{"formula": "ZnLi2SiO4", "sg": "C2/m", "xc": "MACE-MPA-0 (machine-learned potential)", "min. optical phonon freq. at Γ (imag. as negative) [cm⁻¹]": 163.1}
{"formula": "InAgSc2", "sg": "Fm-3m", "xc": "AM05", "min. optical phonon freq. at Γ (imag. as negative) [cm⁻¹]": 72.06}